We ran harmonic phonons in HSE06 (as a correction to r2SCAN's) on cubic hafnium vanadate [Pa-3, No. 205] (element: V) and found that its HSE06 rms displacement of V along one axis at 0 K is 0.0386 Å and its HSE06 rms displacement of V along one axis at 298 K is 0.087 Å.